monoclinic ZnAu5Li6 in C2/m | DFT (r2SCAN) | ε″ (interband, 0.5 eV) 101 | ε″ (interband, 0.75 eV) 40 | ε″ (interband, 1 eV) 32 | ε″ (interband, 1.25 eV) 22 | ε″ (interband, 1.5 eV) 15 | ε″ (interband, 2 eV) 8.2
rock-salt magnesium selenide in Fm-3m | DFT (r2SCAN) | specific heat capacity at 300 K 0.469 J/(g K)
W0.938Cr0.062Te2 in P63/mmc, random alloy | r2SCAN+rVV10 | average magnitude of the local W spin moment (atomic spheres) 0.09 Bohr magnetons | average magnitude of the local Cr spin moment (atomic spheres) 2.36 Bohr magnetons
monoclinic SnMn4O8 in C2/m, neutral O vacancy (site 2 of 3), 26-atom host supercell, chemical potentials taken from the elemental phases | DFT (PBEsol) (remark: not the ground state; doubtful: the cell, or its vacuum, may be too small for this result) | E_f 4.03 eV